DFT results

Task: estimate the DFT-r2SCAN result for V5CoPt4 in P4/mmm.
Answer: energy above the ground-state hull 58 meV/atom, E_coh 5.60 eV per atom, total DOS at the Fermi energy 0.69 per eV per atom, bare electronic specific heat coefficient γ 16.2 mJ/(mol K²), density 13.21 g/cc and formation energy with SOC -0.513 eV per atom